Calculated properties

Calculations on LiBeP (space group P4/nmm) with r2SCAN+SOC yield a undoped Seebeck coefficient (a, 900 K) of -30 μV/K and a undoped Seebeck coefficient (c, 900 K) of 67 μV/K.

With r2SCAN+SOC, we obtain for NbO2 (space group P21/c) (remark: The undoped crystal's own electrons and holes change the coefficient by 10 μV/K or more up to 10¹⁹ per cm³ at 600 K and up to 10²⁰ at 900 K, and the second set's often at heavier doping and lower temperature too. Those values, of which some even have their sign reversed, hang on the gap, and on giving electrons and holes the same relaxation time. r2SCAN usually makes a gap too narrow. HSE06 gives these bands a gap of 1.16 eV) a undoped Seebeck coefficient (300 K) of -432 μV/K, a undoped Seebeck coefficient (600 K) of -288 μV/K and a undoped Seebeck coefficient (900 K) of -240 μV/K.

With HSE06+SOC, we obtain for Bi2ZnPdO6 (space group R3) a undoped Seebeck coefficient (900 K) of -724 μV/K.

With r2SCAN+SOC, we obtain for SrAgScS<sub>3</sub> (space group P2<sub>1</sub>/m, monoclinic) (remark: The undoped crystal's own electrons and holes change the coefficient by 10 μV/K or more up to 10¹⁸ per cm³ at 900 K, and the second set's often at heavier doping and lower temperature too. Those values hang on the gap, and on giving electrons and holes the same relaxation time. r2SCAN usually makes a gap too narrow. HSE06 gives these bands a gap of 1.61 eV) a undoped Seebeck coefficient (600 K) of -213 μV/K and a undoped Seebeck coefficient (900 K) of -174 μV/K.

With r2SCAN+SOC, we obtain for ScNbCo2Bi2 (space group Pmn21) (remark: The undoped crystal's own electrons and holes change the coefficient by 10 μV/K or more up to 10¹⁹ per cm³ at 900 K, and the second set's often at heavier doping and lower temperature too. Those values hang on the gap, and on giving electrons and holes the same relaxation time. HSE06 gives these bands a gap of 1.01 eV) a undoped Seebeck coefficient (600 K) of 44 μV/K and a undoped Seebeck coefficient (900 K) of -56 μV/K.

Calculations on Ag<sub>2</sub>CdGeS<sub>4</sub> (space group Pmn2<sub>1</sub>, orthorhombic) with r2SCAN+SOC (remark: The undoped crystal's own electrons and holes change the coefficient by 10 μV/K or more up to 10¹⁸ per cm³ at 900 K, and the second set's often at heavier doping and lower temperature too. Those values hang on the gap, and on giving electrons and holes the same relaxation time. r2SCAN usually makes a gap too narrow. HSE06 gives these bands a gap of 1.75 eV) yield a undoped Seebeck coefficient (a, 600 K) of -436 μV/K, a undoped Seebeck coefficient (a, 900 K) of -314 μV/K, a undoped Seebeck coefficient (b, 600 K) of -800 μV/K, a undoped Seebeck coefficient (b, 900 K) of -548 μV/K, a undoped Seebeck coefficient (c, 600 K) of -806 μV/K and a undoped Seebeck coefficient (c, 900 K) of -545 μV/K.

Calculations on AlSnSe (space group R-3m, rhombohedral) with r2SCAN+SOC (remark: The undoped crystal's own electrons and holes change the coefficient by 10 μV/K or more up to 10²⁰ per cm³ at 300 K, up to 10²⁰ at 600 K and up to 10²¹ at 900 K, and the second set's often at heavier doping and lower temperature too. Those values, of which some even have their sign reversed, hang on the overlap, and on giving electrons and holes the same relaxation time. r2SCAN can close a real gap. HSE06 gives these bands no gap) yield a undoped Seebeck coefficient (a, 600 K) of -18 μV/K, a undoped Seebeck coefficient (a, 900 K) of -32 μV/K, a undoped Seebeck coefficient (c, 300 K) of -27 μV/K, a undoped Seebeck coefficient (c, 600 K) of -68 μV/K and a undoped Seebeck coefficient (c, 900 K) of -102 μV/K.

With HSE06+SOC, we obtain for Ca<sub>2</sub>Zn<sub>2</sub>As<sub>3</sub> (space group C2/m, monoclinic) a undoped Seebeck coefficient (best conducting, 600 K) of 166 μV/K, a undoped Seebeck coefficient (best conducting, 900 K) of 164 μV/K, a undoped Seebeck coefficient (second, 600 K) of -336 μV/K, a undoped Seebeck coefficient (second, 900 K) of -197 μV/K, a undoped Seebeck coefficient (third, 600 K) of -244 μV/K and a undoped Seebeck coefficient (third, 900 K) of -118 μV/K.

With r2SCAN+SOC, we obtain for Ca<sub>2</sub>VN<sub>3</sub> (space group C2/c, monoclinic) a undoped Seebeck coefficient (second, 900 K) of 914 μV/K.

Calculations on Ba<sub>3</sub>Ag<sub>2</sub>Te<sub>4</sub> (space group C2/m, monoclinic) with HSE06+SOC yield a undoped Seebeck coefficient (900 K) of -217 μV/K.

With r2SCAN+SOC, we obtain for Y<sub>5</sub>ScN<sub>6</sub> (space group C2/m, monoclinic) (remark: The undoped crystal's own electrons and holes change the coefficient by 10 μV/K or more up to 10¹⁸ per cm³ at 600 K and up to 10¹⁹ at 900 K, and the second set's often at heavier doping and lower temperature too. Those values, of which some even have their sign reversed, hang on the gap, and on giving electrons and holes the same relaxation time. r2SCAN usually makes a gap too narrow. HSE06 gives these bands a gap of 1.05 eV) a undoped Seebeck coefficient (300 K) of -429 μV/K, a undoped Seebeck coefficient (600 K) of -223 μV/K and a undoped Seebeck coefficient (900 K) of -151 μV/K.

Calculations on ZrOsSi (space group Pnma, orthorhombic) with r2SCAN+SOC (remark: The undoped crystal's own electrons and holes change the coefficient by 10 μV/K or more up to 10²⁰ per cm³ at 300 K, up to 10²¹ at 600 K and up to 10²¹ at 900 K, and the second set's often at heavier doping and lower temperature too. Those values, of which some even have their sign reversed, hang on the overlap, and on giving electrons and holes the same relaxation time. HSE06 gives these bands a gap of 0.02 eV) yield a undoped Seebeck coefficient (300 K) of 1 μV/K, a undoped Seebeck coefficient (600 K) of -10 μV/K and a undoped Seebeck coefficient (900 K) of -26 μV/K.

Calculations on NdAuGe (space group P6<sub>3</sub>mc, hexagonal) with r2SCAN+SOC (remark: The undoped crystal's own electrons and holes change the coefficient by 10 μV/K or more up to 10²⁰ per cm³ at 300 K, up to 10²¹ at 600 K and up to 10²¹ at 900 K, and the second set's often at heavier doping and lower temperature too. Those values, of which some even have their sign reversed, hang on the overlap, and on giving electrons and holes the same relaxation time. r2SCAN can close a real gap) yield a undoped Seebeck coefficient (a, 300 K) of -6 μV/K, a undoped Seebeck coefficient (a, 600 K) of -4 μV/K, a undoped Seebeck coefficient (a, 900 K) of 0 μV/K, a undoped Seebeck coefficient (c, 300 K) of -28 μV/K, a undoped Seebeck coefficient (c, 600 K) of -57 μV/K and a undoped Seebeck coefficient (c, 900 K) of -78 μV/K.

Calculations on Mg2HgZnSe4 (space group I-42m) with r2SCAN+SOC yield a undoped Seebeck coefficient (900 K) of -628 μV/K.

Calculations on Ba3Si2As4 (space group C2/c) with HSE06+SOC yield a undoped Seebeck coefficient (best conducting, 900 K) of -678 μV/K, a undoped Seebeck coefficient (second, 900 K) of -574 μV/K and a undoped Seebeck coefficient (third, 900 K) of -67 μV/K.

Calculations on bismuth copper oxytelluride (space group P4/nmm, tetragonal) with HSE06+SOC yield a undoped Seebeck coefficient (a, 300 K) of -42 μV/K, a undoped Seebeck coefficient (a, 600 K) of -27 μV/K, a undoped Seebeck coefficient (a, 900 K) of -15 μV/K, a undoped Seebeck coefficient (c, 300 K) of -178 μV/K, a undoped Seebeck coefficient (c, 600 K) of -186 μV/K and a undoped Seebeck coefficient (c, 900 K) of -188 μV/K.